{"compound": "Mg₂Ni₂Sr", "space_group": "I4/mmm, #139", "method": "r²SCAN", "electrons per atom (filled shells, Ni 3d)": 9.1, "band centre from the Fermi level (filled shells, Ni 3d) [eV]": -1.44}
{"compound": "K3La3TiS8", "space_group": "R-3m", "method": "r2SCAN+rVV10", "electrons per atom (filled shells, S 3p)": 4.8, "band centre from the valence band top (filled shells, S 3p) [eV]": -1.35}
{"compound": "τ-boride B₆Ni₂₁Zr₂", "method": "r²SCAN", "electrons per atom (filled shells, Zr 4d)": 3.1, "band centre from the Fermi level (filled shells, Zr 4d) [eV]": -3.17, "electrons per atom (filled shells, Ni 3d)": 8.8, "band centre from the Fermi level (filled shells, Ni 3d) [eV]": -2.20, "electrons per atom (filled shells, B 2p)": 2.8, "band centre from the Fermi level (filled shells, B 2p) [eV]": -4.81}
{"compound": "C₁₃H₁₄BrCuN₃O₆", "space_group": "P-1, #2", "method": "r2SCAN+rVV10", "electrons per atom (filled shells, N 2p)": 3.0, "band centre from the valence band top (filled shells, N 2p) [eV]": -6.05, "electrons per atom (filled shells, H 1s)": 0.6, "band centre from the valence band top (filled shells, H 1s) [eV]": -6.58, "electrons per atom (filled shells, Cu 3d)": 9.3, "band centre from the valence band top (filled shells, Cu 3d) [eV]": -2.40}
{"compound": "Y4ZnSe2", "space_group": "C2/m", "method": "r2SCAN+rVV10", "electrons per atom (filled shells, Y 4d)": 2.2, "band centre from the Fermi level (filled shells, Y 4d) [eV]": -1.97, "electrons per atom (filled shells, Zn 3d)": 9.9, "band centre from the Fermi level (filled shells, Zn 3d) [eV]": -7.46, "electrons per atom (filled shells, Se 4p)": 4.6, "band centre from the Fermi level (filled shells, Se 4p) [eV]": -4.70}
{"compound": "C₁₈H₁₈AuN₆NaO₂S₆", "space_group": "P-1, #2", "method": "r2SCAN+rVV10", "electrons per atom (filled shells, N 2p)": 3.3, "band centre from the valence band top (filled shells, N 2p) [eV]": -4.74, "electrons per atom (filled shells, H 1s)": 0.7, "band centre from the valence band top (filled shells, H 1s) [eV]": -6.28, "electrons per atom (filled shells, S 3p)": 3.9, "band centre from the valence band top (filled shells, S 3p) [eV]": -3.58}
{"compound": "RaPb4Se5", "space_group": "Immm", "method": "r2SCAN+rVV10", "electrons per atom (filled shells, Pb 6s)": 2.0, "band centre from the valence band top (filled shells, Pb 6s) [eV]": -7.31, "electrons per atom (filled shells, Pb 6p)": 1.6, "electrons per atom (filled shells, Se 4p)": 4.8, "band centre from the valence band top (filled shells, Se 4p) [eV]": -1.95}
{"compound": "CoFeO₈Sr₄", "space_group": "Cmmm, #65", "method": "r2SCAN+U", "electrons per atom (filled shells, Co 3d)": 6.8, "band centre from the valence band top (filled shells, Co 3d) [eV]": -5.33, "electrons per atom (filled shells, Fe 3d)": 5.6, "band centre from the valence band top (filled shells, Fe 3d) [eV]": -6.09, "electrons per atom (filled shells, O 2p)": 5.2, "band centre from the valence band top (filled shells, O 2p) [eV]": -2.51}
{"compound": "Ca₂F₈V", "space_group": "C2/m, #12", "method": "r2SCAN+U", "electrons per atom (filled shells, V 3d)": 2.7, "band centre from the valence band top (filled shells, V 3d) [eV]": -3.91, "electrons per atom (filled shells, F 2p)": 5.7, "band centre from the valence band top (filled shells, F 2p) [eV]": -3.39}
{"compound": "Au₃Na₂P₂Rb", "space_group": "R-3m, #166", "method": "r²SCAN", "electrons per atom (filled shells, Rb 4p)": 6.0, "band centre from the valence band top (filled shells, Rb 4p) [eV]": -11.94, "electrons per atom (filled shells, Au 5d)": 9.7, "band centre from the valence band top (filled shells, Au 5d) [eV]": -4.41, "electrons per atom (filled shells, P 3p)": 4.2, "band centre from the valence band top (filled shells, P 3p) [eV]": -2.62}
{"compound": "Cs2CuF6", "space_group": "I4/mmm", "method": "r²SCAN", "electrons per atom (filled shells, Cs 5p)": 6.0, "band centre from the valence band top (filled shells, Cs 5p) [eV]": -4.62, "electrons per atom (filled shells, Cu 3d)": 8.6, "band centre from the valence band top (filled shells, Cu 3d) [eV]": -4.33, "electrons per atom (filled shells, F 2p)": 5.6, "band centre from the valence band top (filled shells, F 2p) [eV]": -2.03}
{"compound": "AlAuHfNi", "space_group": "P-3m1, #164", "method": "r²SCAN", "electrons per atom (filled shells, Hf 5d)": 3.1, "band centre from the Fermi level (filled shells, Hf 5d) [eV]": -2.90, "electrons per atom (filled shells, Ni 3d)": 8.8, "band centre from the Fermi level (filled shells, Ni 3d) [eV]": -2.39, "electrons per atom (filled shells, Au 5d)": 9.5, "band centre from the Fermi level (filled shells, Au 5d) [eV]": -5.97}
{"compound": "Mn4Co8Ge3Si", "space_group": "R-3m", "method": "r²SCAN", "electrons per atom (filled shells, Mn 3d)": 5.8, "band centre from the Fermi level (filled shells, Mn 3d) [eV]": -2.42, "electrons per atom (filled shells, Co 3d)": 8.0, "band centre from the Fermi level (filled shells, Co 3d) [eV]": -2.03, "electrons per atom (filled shells, Ge 4s)": 1.4, "band centre from the Fermi level (filled shells, Ge 4s) [eV]": -10.11}
{"compound": "Ba2Mg4Ga3Al", "space_group": "P-4m2", "method": "r²SCAN", "electrons per atom (filled shells, Al 3p)": 2.8, "band centre from the Fermi level (filled shells, Al 3p) [eV]": -1.68}
{"compound": "N₄SrZr₃", "space_group": "R-3m, #166", "method": "r²SCAN", "electrons per atom (filled shells, Zr 4d)": 2.3, "band centre from the Fermi level (filled shells, Zr 4d) [eV]": -4.27, "electrons per atom (filled shells, N 2p)": 4.3, "band centre from the Fermi level (filled shells, N 2p) [eV]": -4.41}
{"compound": "ordered LiCd₀.₅Zn₀.₅P", "space_group": "R3m, #160", "method": "r²SCAN", "electrons per atom (filled shells, Cd 4d)": 10, "band centre from the valence band top (filled shells, Cd 4d) [eV]": -8.82, "electrons per atom (filled shells, Zn 3d)": 10, "band centre from the valence band top (filled shells, Zn 3d) [eV]": -7.14, "electrons per atom (filled shells, P 3p)": 4.8, "band centre from the valence band top (filled shells, P 3p) [eV]": -2.65}
{"compound": "C₂₂H₁₆N₂", "space_group": "P-1, #2", "method": "r2SCAN+rVV10", "electrons per atom (filled shells, C 2p)": 2.9, "band centre from the valence band top (filled shells, C 2p) [eV]": -4.59, "electrons per atom (filled shells, H 1s)": 0.7, "band centre from the valence band top (filled shells, H 1s) [eV]": -6.06, "electrons per atom (filled shells, N 2p)": 3.6, "band centre from the valence band top (filled shells, N 2p) [eV]": -3.50}
{"compound": "Rb2GaTe3O12", "space_group": "R-3m", "method": "r²SCAN", "electrons per atom (filled shells, Rb 4p)": 6.0, "band centre from the Fermi level (filled shells, Rb 4p) [eV]": -8.36, "electrons per atom (filled shells, Ga 4s)": 0.5, "band centre from the Fermi level (filled shells, Ga 4s) [eV]": -6.23, "electrons per atom (filled shells, Ga 4p)": 0.8, "band centre from the Fermi level (filled shells, Ga 4p) [eV]": -4.17}
{"compound": "AsRhSc", "space_group": "P-62m, #189", "method": "r²SCAN", "electrons per atom (filled shells, Sc 3d)": 1.9, "band centre from the Fermi level (filled shells, Sc 3d) [eV]": -2.70, "electrons per atom (filled shells, Rh 4d)": 8.3, "band centre from the Fermi level (filled shells, Rh 4d) [eV]": -2.95, "electrons per atom (filled shells, As 4s)": 1.5, "band centre from the Fermi level (filled shells, As 4s) [eV]": -12.36}
{"compound": "LaNPdSi", "space_group": "P4/nmm, #129", "method": "r²SCAN", "electrons per atom (filled shells, La 5d)": 1.7, "band centre from the Fermi level (filled shells, La 5d) [eV]": -3.17, "electrons per atom (filled shells, La 4f)": 0.2, "band centre from the Fermi level (filled shells, La 4f) [eV]": -2.56, "electrons per atom (filled shells, Pd 4d)": 9.2, "band centre from the Fermi level (filled shells, Pd 4d) [eV]": -4.22}
{"compound": "O₆PoPtSr", "space_group": "P312, #149", "method": "r²SCAN", "electrons per atom (filled shells, Pt 5d)": 7.5, "band centre from the valence band top (filled shells, Pt 5d) [eV]": -3.80, "electrons per atom (filled shells, Po 6p)": 1.4, "band centre from the valence band top (filled shells, Po 6p) [eV]": -5.22, "electrons per atom (filled shells, O 2p)": 4.9, "band centre from the valence band top (filled shells, O 2p) [eV]": -2.96}
{"compound": "Zr3Fe2Ge4", "space_group": "C2/m", "method": "r²SCAN", "electrons per atom (filled shells, Zr 4d)": 3.2, "band centre from the Fermi level (filled shells, Zr 4d) [eV]": -2.53, "electrons per atom (filled shells, Fe 3d)": 6.9, "band centre from the Fermi level (filled shells, Fe 3d) [eV]": -2.42, "electrons per atom (filled shells, Ge 4s)": 1.3, "band centre from the Fermi level (filled shells, Ge 4s) [eV]": -9.59}
{"compound": "Cl₈CrCu₂K", "space_group": "P-1, #2", "method": "r2SCAN+U+rVV10", "electrons per atom (filled shells, Cl 3p)": 5.5, "band centre from the valence band top (filled shells, Cl 3p) [eV]": -2.02}
{"compound": "LaAlSi", "space_group": "I-4m2", "method": "r²SCAN", "electrons per atom (filled shells, La 5d)": 2.3, "band centre from the Fermi level (filled shells, La 5d) [eV]": -2.13, "electrons per atom (filled shells, La 4f)": 0.1, "band centre from the Fermi level (filled shells, La 4f) [eV]": -1.92, "electrons per atom (filled shells, Al 3p)": 2.1, "band centre from the Fermi level (filled shells, Al 3p) [eV]": -2.86}
{"compound": "Bi₂CaO₆Rh", "space_group": "P2₁/c, #14", "method": "r²SCAN", "electrons per atom (filled shells, O 2p)": 5.0, "band centre from the Fermi level (filled shells, O 2p) [eV]": -3.57}
{"compound": "ordered Cs₀.₂₅Na₀.₇₅PbCl₃", "space_group": "Im-3, #204", "method": "r2SCAN+rVV10", "electrons per atom (filled shells, Cs 5p)": 6.0, "band centre from the valence band top (filled shells, Cs 5p) [eV]": -7.43, "electrons per atom (filled shells, Pb 6s)": 2.0, "band centre from the valence band top (filled shells, Pb 6s) [eV]": -6.49, "electrons per atom (filled shells, Pb 6p)": 1.3, "electrons per atom (filled shells, Cl 3p)": 5.6}
{"compound": "Fe₂Ge", "space_group": "I4/mmm, #139", "method": "r²SCAN", "electrons per atom (filled shells, Fe 3d)": 6.8, "band centre from the Fermi level (filled shells, Fe 3d) [eV]": -3.00, "electrons per atom (filled shells, Ge 4s)": 1.5, "band centre from the Fermi level (filled shells, Ge 4s) [eV]": -9.73, "electrons per atom (filled shells, Ge 4p)": 3.2, "band centre from the Fermi level (filled shells, Ge 4p) [eV]": -4.62}
{"compound": "C₁₄H₈AsF₈N₃S", "space_group": "C2/c, #15", "method": "r2SCAN+rVV10", "electrons per atom (filled shells, C 2p)": 2.6, "band centre from the valence band top (filled shells, C 2p) [eV]": -4.48, "electrons per atom (filled shells, H 1s)": 0.7, "band centre from the valence band top (filled shells, H 1s) [eV]": -5.27, "electrons per atom (filled shells, As 4s)": 0.6, "band centre from the valence band top (filled shells, As 4s) [eV]": -10.85}
{"compound": "Br₅CdFeRb", "space_group": "C2/c, #15", "method": "r2SCAN+U+rVV10", "electrons per atom (filled shells, Rb 4p)": 6.0, "band centre from the valence band top (filled shells, Rb 4p) [eV]": -9.56, "electrons per atom (filled shells, Cd 4d)": 10, "band centre from the valence band top (filled shells, Cd 4d) [eV]": -7.66, "electrons per atom (filled shells, Fe 3d)": 6.2, "band centre from the valence band top (filled shells, Fe 3d) [eV]": -3.67}
{"compound": "AgAl₂Ga₆", "space_group": "P-6m2, #187", "method": "r²SCAN", "electrons per atom (filled shells, Al 3p)": 1.9, "band centre from the Fermi level (filled shells, Al 3p) [eV]": -4.68}
{"compound": "Nd3Ni2Sn7", "space_group": "Cmmm", "method": "r²SCAN", "electrons per atom (filled shells, Sn 5p)": 2.7, "band centre from the Fermi level (filled shells, Sn 5p) [eV]": -3.09}
{"compound": "Fe₂Ge₂Tm", "space_group": "I4/mmm, #139", "method": "r²SCAN", "electrons per atom (filled shells, Ge 4p)": 3.2, "band centre from the Fermi level (filled shells, Ge 4p) [eV]": -3.57}